DFT results

Tb3ONSe2 (space group C2/m) by r²SCAN -> electronic permittivity 6.06, ionic permittivity 8.98, refractive index 2.46, birefringence 0.095, reflectance below the gap 0.178, electronic polarisability 22.0 Å³ per formula unit
Nb8SiO22 (space group C2) by r²SCANh -> electronic permittivity 4.52, lowest optical vibration at Γ 64 cm⁻¹, highest vibration at Γ, with the longitudinal shift 1087 cm⁻¹
wolframite InTaO4 by r²SCAN -> electronic permittivity 4.50, ionic permittivity 12.5, refractive index 2.12, birefringence 0.080, reflectance below the gap 0.129, electronic polarisability 9.32 Å³ per formula unit
CuAlGeS4 (space group I-4) by HSE06 -> electronic permittivity 5.82, refractive index 2.41, birefringence 0.048, reflectance below the gap 0.171, electronic polarisability 20.7 Å³ per formula unit
GeI2 (space group P6_3mc) by r²SCAN and r²SCAN+rVV10 -> electronic permittivity 7.26, ionic permittivity 32.5, refractive index 2.69, birefringence 0.582, reflectance below the gap 0.210, electronic polarisability 17.2 Å³ per formula unit
Cs2SiAs2 (space group Ibam) by r²SCAN and r²SCAN+rVV10 -> electronic permittivity 5.59, ionic permittivity 3.64, refractive index 2.37, birefringence 0.521, reflectance below the gap 0.165, electronic polarisability 25.2 Å³ per formula unit
MnN2O2 (space group P2_1/m) by r²SCAN+rVV10 and HSE06 (remark: has imaginary modes) -> electronic permittivity 3.42, refractive index 1.85, birefringence 0.625, reflectance below the gap 0.089, electronic polarisability 8.24 Å³ per formula unit, highest polar longitudinal frequency 2417 cm-1
hexagonal Dy2O3 by HSE06 -> electronic permittivity 3.97, refractive index 1.99, birefringence 0.041, reflectance below the gap 0.110, electronic polarisability 7.98 Å³ per formula unit; vs experimental value: Dy2O3 (C, Ia-3): refractive index 1.974 (at 589 nm); Dy2O3 (Ia-3): electronic permittivity 3.42 (optical region, evaporated thin film)
Cs2HgO2 (space group I4/mmm) by HSE06 -> electronic permittivity 3.05, refractive index 1.75, birefringence 0.219, reflectance below the gap 0.074, electronic polarisability 13.3 Å³ per formula unit
LiAsF6·H2O (space group Imma) by r²SCAN -> electronic permittivity 1.96, ionic permittivity 2.71, refractive index 1.40, birefringence 0.011, reflectance below the gap 0.028, electronic polarisability 6.90 Å³ per formula unit
SnF4 (space group I4/mmm) by HSE06 -> electronic permittivity 2.29, refractive index 1.51, birefringence 0.009, reflectance below the gap 0.042, electronic polarisability 4.55 Å³ per formula unit
Al2Sn2S5 (space group Pna2_1) by r²SCAN -> electronic permittivity 6.81, ionic permittivity 12.9, refractive index 2.61, birefringence 0.155, reflectance below the gap 0.199, electronic polarisability 34.3 Å³ per formula unit